Computed values

Crystal  Space group  System  Method  Remark  Result
orthorhombic CaLa2Pt2PdSn3  Amm2  (010) face, d_slab = 13.1 Å  PBEsol  -  work function φ 2.81 eV
cubic carbon  Fd-3m  Be–O defect pair (BeC–OC)  HSE06  -  binding energy ((Be_C–O_C)^• formed from Be_C^× + O_C^•, energy released on pairing) 4.76 eV; binding energy ((Be_C–O_C)^× formed from Be_C′ + O_C^•, energy released on pairing) 5.43 eV; binding energy ((Be_C–O_C)′ formed from Be_C′ + O_C^×, energy released on pairing) 5.24 eV; binding energy ((Be_C–O_C)′′ formed from Be_C′′ + O_C^×, energy released on pairing) 2.93 eV
tetragonal CaGaAlSe4  P4/nbm  at a temperature of 600 K  r²SCAN+rVV10  -  lattice thermal conductivity along the a axis within a single 100 nm grain 0.78 W/m·K; κL ∥ b (within one 100 nm grain) 0.78 W/m·K; lattice thermal conductivity along the c axis within a single 100 nm grain 1.5 W/m·K
monoclinic Sc3Ir7P4  C2/m  -  r²SCAN  -  average Bader volume per Sc atom 9.9 Å^3; average Bader volume per Ir atom 17.9 Å^3; average Bader volume per P atom 13.3 Å^3
monoclinic ordered Ta0.5Nb0.5Os4  C2  compare: mixture  LDA  -  volume V calculated within the local density approximation (LDA) 14.34 Å³ per atom; E_f (LDA) -0.109 eV atom⁻¹
monoclinic Y4Cu2S  C2/m  -  r²SCAN  -  density of states at the Fermi level 0.62 per eV per atom
tetragonal Sr2RhIr3Ge4  P-4m2  -  r²SCAN  -  bare plasma frequency ωpl 3.81 eV; vF,rms 4.89 ×10⁵ m/s; resistivity–mean free path product (ρλ) 17.8 ×10⁻¹⁶ Ω m²; minimum plasma energy ħω_p 1.81 eV; largest principal plasma frequency 4.49 eV; product of resistivity and electron mean free path along the most favourable axis 12.9 ×10⁻¹⁶ Ω m²
cubic ErMnNi4  F-43m  dilute Al impurity  r²SCAN  it replaces Mn  heat of solution ΔH_sol at the solubility limit 0.34 eV; solute-induced volume change -0.8 Å³ per solute atom
triclinic Rb2MoS3  P-1  -  HSE06  -  highest Mo on-site moment magnitude within atom-centered spheres 0.63 Bohr magnetons
tetragonal Ta2WCo9  P4/mmm  -  r²SCAN  -  net magnetization 0.37 T; spin polarization at the Fermi level -86 %
tetragonal ordered RbNaSe0.5Te0.5  P4mm  -  LDA  doubtful  hole conductivity effective mass (directional harmonic mean) 0.926 m_e
monoclinic InGa2PAs2  Cm  -  PBEsol  -  vL (polycrystal) 4.832 km s⁻¹; shear sound speed (polycrystalline) 2.748 km s⁻¹; Debye temperature derived from elastic moduli 317.8 K